DFT results

We ran HSE06 with spin–orbit coupling on holes in P4ON6 (Pnnm) and found that its maximum S²σ/τ at room temperature is 25 ×10¹⁰ W/(m K² s), its maximum S²σ/τ at 600 K is 43 ×10¹⁰ W/(m K² s) and its maximum S²σ/τ at 900 K is 49 ×10¹⁰ W/(m K² s).